PBEsol+DMFT at 600 K with a fixed double counting, paramagnetic run on VNiAs (Pnma) finished: paramagnetic DMFT band gap = 0.0 eV, DMFT mass renormalization = 1.8, Sommerfeld coefficient γ per formula unit from DMFT = 8.9 mJ/(mol K²), max. local √⟨m_z²⟩ (DMFT) = 2.16 μ_B, largest long-lived local moment of the paramagnet along a single axis from dynamical mean-field theory = 0.9 μ_B
r²SCAN+rVV10 run on Ti2O3(C2O4) (P2/m) finished: calculated smallest direct gap = 2.43 eV
LDA run on rhombohedral lanthanum metal (R-3m, no. 166) finished: crystal density = 7.18 g/cm³, N(E_F) = 1.39 per eV per atom; vs lab value: La (hexagonal, P63/mmc): density 6.15 g/cm³
HSE06 run on KTl3F6 (Fm-3m) finished: heat of formation = -2.05 eV per atom